Simulation summary

orthorhombic Ti2NbAl3 intermetallic [Cmmm] was studied in r²SCAN, where its elastic stiffness C44 equals 128 GPa, its elastic stiffness C55 equals 128 GPa and its elastic stiffness C66 equals 104 GPa. orthorhombic Ta5Nb7 intermetallic [Cmmm] was studied in r²SCAN, where its elastic stiffness C11 equals 264 GPa, its elastic stiffness C12 equals 147 GPa, its elastic stiffness C13 equals 146 GPa, its elastic stiffness C22 equals 265 GPa, its elastic stiffness C23 equals 150 GPa and its elastic stiffness C33 equals 265 GPa. Within r²SCAN, CsBeH3 [C2/m] is found to have an elastic stiffness C44 of 4.6 GPa, an elastic stiffness C55 of 8.1 GPa, an elastic stiffness C66 of 6.7 GPa, an elastic stiffness C15 of -6.8 GPa, an elastic stiffness C25 of 3.1 GPa and an elastic stiffness C35 of -0.4 GPa. tetragonal La5Mg4Zn intermetallic [P4/mmm] was studied in r²SCAN, where its elastic stiffness C11 equals 50.9 GPa, its elastic stiffness C12 equals 30.8 GPa, its elastic stiffness C13 equals 29.2 GPa, its elastic stiffness C33 equals 46.2 GPa, its elastic stiffness C44 equals 35.8 GPa and its elastic stiffness C66 equals 35.4 GPa. Sr3Ti2TaO9 [P-3m1] was studied in r2SCAN+U, where its elastic stiffness C11 equals 318 GPa, its elastic stiffness C12 equals 109 GPa, its elastic stiffness C13 equals 116 GPa, its elastic stiffness C33 equals 316 GPa, its elastic stiffness C44 equals 113 GPa and its elastic stiffness C14 equals -10.1 GPa. monoclinic Na5Ca2Al(PO4)4 [Cc] was studied in r²SCAN, where its elastic stiffness C11 equals 91.0 GPa, its elastic stiffness C12 equals 30.9 GPa, its elastic stiffness C13 equals 34.6 GPa, its elastic stiffness C22 equals 116 GPa, its elastic stiffness C23 equals 43.8 GPa and its elastic stiffness C33 equals 107 GPa. tetragonal Ta5CrMn4 intermetallic [P4/mmm] was studied in r²SCAN, where its elastic stiffness C11 equals 473 GPa, its elastic stiffness C12 equals 136 GPa, its elastic stiffness C13 equals 128 GPa, its elastic stiffness C33 equals 449 GPa, its elastic stiffness C44 equals 96.4 GPa and its elastic stiffness C66 equals 97.0 GPa. monoclinic Y6C2N [C2/m] was studied in r2SCAN+rVV10, where its elastic stiffness C11 equals 88.6 GPa, its elastic stiffness C12 equals 43.2 GPa, its elastic stiffness C13 equals 69.4 GPa, its elastic stiffness C22 equals 164 GPa, its elastic stiffness C23 equals 30.6 GPa and its elastic stiffness C33 equals 111 GPa.